Calculated properties

| crystal | space group | functional | result |
|---|---|---|---|
| IrTiO₄ | Cmmm, #65 | r2SCAN | volume of the conventional unit cell 127.2 Å³; number of formula units Z 2; volume per atom 10.60 Å³ |
| Zn₂MgTe₃ | P3m1, #156 | MACE-MPA-0 (machine-learned potential) | unit cell volume (Z = 2) 376.7 Å³; volume per atom 31.40 Å³ |
| CeO2 | I41/amd | MACE-MPA-0 (machine-learned potential) | volume of the conventional unit cell 219.1 Å³; number of atoms in the cell 12 |
| Cu₅Ta₃ | P4/mmm, #123 | PBEsol | unit cell volume 110.2 Å³; number of atoms in the cell 8 |
| CuHg2GaTe3S | Cm | HSE06 | conventional cell volume (Z = 2) 462.0 Å³; volume per atom 28.87 Å³ |
| Al₂MnLa | P4/mmm, #123 | MACE-MPA-0 (machine-learned potential) | unit cell volume 76.69 Å³; number of formula units Z 1; volume per atom 19.17 Å³ |
| InGa4As4Sb | Imm2 | PET-OMAD-S (machine-learned potential) | unit cell volume (20 atoms) 498.1 Å³ |
| Sb₂SiO₅ | C2/c, #15 | HSE06 | unit cell volume 453.1 Å³; number of atoms in the cell 32 |
| AlBeNi | Pnma, #62 | r2SCAN | unit cell volume (12 atoms) 129.8 Å³ |
| Al₉Nb₃Ti₄ | P4/mmm, #123 | PET-OMAD-S (machine-learned potential) | unit cell volume (16 atoms) 255.4 Å³ |
| NbMo3Se7Te | P3m1 | rev-vdW-DF2 | unit cell volume 256.1 Å³; number of atoms in the cell 12 |
| Al₅Ir₄W | P4/mmm, #123 | HSEsol | cell volume V 134.2 Å³; number of atoms in the cell 10 |